formula; space group; case; experiment; functional; remark; result
Zr2MoB6; P6/mmm, hexagonal; -; -; DFT-r2SCAN; -; "E_hull 69 meV/atom; cohesive energy of the solid 6.81 eV atom⁻¹; density of states at the Fermi level 0.29 per eV per atom; bare electronic specific heat coefficient γ 6.12 mJ/(mol K²); mass density 6.50 g cm⁻³"
GdCoPb5; P4/mmm, tetragonal; (001) in-plane biaxial strain of +1%; -; PBEsol+DMFT; -; electronic specific heat coefficient 18.620 mJ/(mol K²)
TaRh2; Immm, orthorhombic; in the unit cell of TaPt2; -; PBEsol+DMFT; -; electronic specific heat coefficient 9.549 mJ/(mol K²)
CaLaAsTe; R3m, rhombohedral; -; -; DFT-PBEsol; -; "lowest q = 0 optical phonon frequency ν_opt (minus sign if imaginary) 94.14 cm^-1; mean linear thermal expansivity at room temperature 12.16 ppm/°C; macroscopic Grüneisen parameter at room temperature 1.411; isobaric heat capacity at room temperature 98.00 J/(mol K); 298.15 K entropy 158.72 J/(mol K)"
In2Ga2P3Bi; Cmm2, orthorhombic; -; -; DFT-r2SCAN; -; "lowest q = 0 optical phonon frequency ν_opt (minus sign if imaginary) 50.04 cm^-1; mean linear thermal expansivity at room temperature 5.597 ppm/°C; macroscopic Grüneisen parameter at room temperature 0.719; isobaric heat capacity at room temperature 184.24 J/(mol K); 298.15 K entropy 271.04 J/(mol K)"
La2CoPtGe4; Amm2; -; -; PBEsol+DMFT; -; electronic specific heat coefficient 9.864 mJ/(mol K²)
Ni3Sn with Ag on 2 of 18 Ni sites; -; -; -; DFT-r2SCAN; it fails the test of stability; "volume change vs. the unreacted elements -14.2 %; formation enthalpy ΔHf -0.0838 eV/atom; energy above competing phases 0.082 eV/atom"
TiGeSe; P4/nmm, tetragonal; -0.5% [100] uniaxial strain; -; PBEsol+DMFT; -; electronic specific heat coefficient 1.488 mJ/(mol K²)
Nb6MoNi; I4/mmm, tetragonal; -; -; DFT-r2SCAN; -; "E_hull 78 meV/atom; cohesive energy of the solid 6.13 eV atom⁻¹; density of states at the Fermi level 0.69 per eV per atom; bare electronic specific heat coefficient γ 13.12 mJ/(mol K²); mass density 8.78 g cm⁻³"
Ba2AuBi; Fm-3m, cubic; -; -; r2SCAN+rVV10; -; "CV at 50 K 76.4 J/(mol K); CV at 100 K 92.8 J/(mol K); CV at 200 K 98.0 J/(mol K); CV at 298 K 98.8 J/(mol K); CV at 600 K 99.6 J/(mol K); CV at 1000 K 99.6 J/(mol K)"
orthorhombic CaVO3; Pnma, orthorhombic; -; -; harmonic phonons in HSE06 (with PBEsol+U's Born charges); -; "S_vib (298 K, HSE06) 91.5 J/(mol K); HSE06 harmonic constant-volume heat capacity CV at 298 K 96.5 J/(mol K); HSE06 ratio of the top to the bottom of the first phonon gap (1 if gapless) 1.12; HSE06 highest zone-center phonon frequency without the non-analytical correction 838 cm^-1; frequency of the most unstable phonon mode in HSE06 (negative, or 0 if all modes are stable) 0 cm^-1; lowest HSE06 optical phonon frequency at Γ (negative if imaginary) 108 cm^-1"
Sr2Cu2Al3; C2/m; -; -; DFT-r2SCAN; -; "E_hull 40 meV/atom; cohesive energy of the solid 3.42 eV atom⁻¹; density of states at the Fermi level 0.38 per eV per atom; bare electronic specific heat coefficient γ 6.23 mJ/(mol K²); mass density 4.19 g cm⁻³"
ordered Mg0.25Cd0.75Te; Amm2, orthorhombic; -; -; r2SCAN+rVV10; -; "vib. entropy (50 K) 19.4 J/(mol K); vib. entropy (100 K) 41.6 J/(mol K); vib. entropy (200 K) 71.4 J/(mol K); vib. entropy (298 K) 90.4 J/(mol K); vib. entropy (600 K) 124.6 J/(mol K); vib. entropy (1000 K) 150.0 J/(mol K)"
Nb3V; Fm-3m, cubic; -; Nb0.75V0.25 (alloy, Im-3m): Sommerfeld coefficient = 7.65 mJ/(mol K²); DFT-r2SCAN; -; "E_hull 57 meV/atom; cohesive energy of the solid 5.96 eV atom⁻¹; density of states at the Fermi level 0.90 per eV per atom; bare electronic specific heat coefficient γ 8.48 mJ/(mol K²); mass density 7.95 g cm⁻³"
La2InSi; Amm2, orthorhombic; -; -; DFT-r2SCAN; -; "E_hull 28 meV/atom; cohesive energy of the solid 4.44 eV atom⁻¹; density of states at the Fermi level 0.46 per eV per atom; bare electronic specific heat coefficient γ 4.36 mJ/(mol K²); mass density 5.91 g cm⁻³"
Sc4CO2N; I4/mmm, tetragonal; -; -; DFT-r2SCAN; -; "E_hull 25 meV/atom; cohesive energy of the solid 6.73 eV atom⁻¹; density of states at the Fermi level 0.18 per eV per atom; bare electronic specific heat coefficient γ 3.36 mJ/(mol K²); mass density 4.31 g cm⁻³"
Ta0.76Ti0.24 amorphous alloy; -; -; -; DFT-r2SCAN; "a learned potential made the glass; some cells are partly ordered"; "vibrational entropy (300 K) 4.67 k_B per atom; phonon zero-point energy 25.5 meV/atom"
La2Ru2SnSi; P4mm, tetragonal; -; -; PBEsol+DMFT; -; electronic specific heat coefficient 10.704 mJ/(mol K²)
CoFe2Se4; C2/m, monoclinic; -; -; DFT-r2SCAN; -; "E_hull 99 meV/atom; cohesive energy of the solid 3.75 eV atom⁻¹; density of states at the Fermi level 0.33 per eV per atom; bare electronic specific heat coefficient γ 5.53 mJ/(mol K²); mass density 5.86 g cm⁻³"
pyrite-type OsSe2; -; -; -; DFT-r2SCAN; -; "CV at 50 K 12.3 J/(mol K); CV at 100 K 39.9 J/(mol K); CV at 200 K 62.7 J/(mol K); CV at 298 K 69.0 J/(mol K); CV at 600 K 73.2 J/(mol K); CV at 1000 K 74.4 J/(mol K)"
Cs16Ag8In7BrCl48; I4/mmm; -; -; a learned potential, harmonic, at constant volume, on a structure that the potential relaxed and DFT didn't; -; harmonic heat capacity at 298 K by a learned potential 1920 J/(mol K)
TiAu5Zn4; P4/mmm, tetragonal; -; -; PBEsol+DMFT; -; electronic specific heat coefficient 16.07 mJ/(mol K²)
SrSi2; P4332; -; -; DFT-r2SCAN; -; "vib. entropy (50 K) 8.7 J/(mol K); vib. entropy (100 K) 28.8 J/(mol K); vib. entropy (200 K) 64.2 J/(mol K); vib. entropy (298 K) 90.0 J/(mol K); vib. entropy (600 K) 139.5 J/(mol K); vib. entropy (1000 K) 177.0 J/(mol K)"
Hg3NbF6; P-31m, trigonal; -; -; r2SCAN+rVV10; -; "E_hull 0.0 meV/atom; cohesive energy of the solid 3.77 eV atom⁻¹; density of states at the Fermi level 0.08 per eV per atom; bare electronic specific heat coefficient γ 1.9 mJ/(mol K²); mass density 8.20 g cm⁻³; spin-orbit-corrected formation energy per atom -2.340 eV atom⁻¹"